Computed values

r2SCAN+rVV10 predicts that BaMgCdCl6 (space group P-31c) has an energy offset between the first and second valence bands of 0.00 eV. r²SCAN predicts that LiSiB (space group F-43m) has an energy offset between the first and second valence bands of 0.00 eV. r2SCAN+rVV10 predicts that RbCuCl4 (space group P21/c) has an energy offset between the first and second valence bands of 0.00 eV. r²SCAN predicts that PbTh(AsO4)2 (space group C2/m) has an energy offset between the first and second valence bands of 0.11 eV.